Computed values

formula; space group; case; method; phonon frequency below which 50% of the heat is carried for a grain size of 100 nm [cm-1]; phonon frequency below which 90% of the heat is carried for a grain size of 100 nm [cm-1]
MnSn₂Te₄; C2/m; 300 K; r2SCAN+rVV10; 33; 77
Co₂₁Ga₂B₆; Fm3̄m; 600 K; r²SCAN; 71; 211
CuZn(OH)3Cl; P21/m; at 300 K; r2SCAN+rVV10; 60; 170
SrHfWO₆; P3̄1c; 600 K; r²SCAN; 54; 203